Calculated properties

Crystal, Symmetry, Method, Result
S2 Se2 Sn1 Zn3, #65, PET-MAD-S 1.6 (machine-learned potential), volume of the conventional unit cell 311.7 Å³; number of atoms in the cell 16
Mo1 Nb2 S10 W2, #8, rVV10, cell volume V 570.1 Å³; number of atoms in the cell 30
Al2 Co1 Cu1 Ru2 Ti2, #82, SOGGA, unit cell volume (Z = 4) 419.0 Å³; volume per atom 13.09 Å³
Hg8 S6 Se1 Te1, #6, Stillinger-Weber (force field), cell volume 422.8 Å³; number of formula units Z 1
Co2 Ni3 Pt5, #12, PET-OMat-S (machine-learned potential), conventional cell volume 267.4 Å³; number of formula units Z 2; volume per atom 13.37 Å³
Ge4 Sn1, #12, GFN1-xTB (tight binding), conventional cell volume 513.7 Å³; number of formula units Z 4; volume per atom 25.68 Å³
Al3 Te2, #166, PBEsol, cell volume V (hexagonal axes) 353.9 Å³; number of formula units Z 3
Cs1 O2 Sb1, #15, PBEsol, unit cell volume (Z = 4) 374.7 Å³